Calculated properties

crystal, symmetry, theory, result
tetragonal ordered TiIn0.5Al0.5, "P4/mmm, tetragonal", GGA-PBEsol, volume of the conventional unit cell (4 atoms) 68.37 Å³; volume per atom 17.09 Å³
orthorhombic Ti8FeSi2, "Immm, orthorhombic", r²SCAN, unit cell volume (Z = 2) 339.9 Å³; volume per atom 15.45 Å³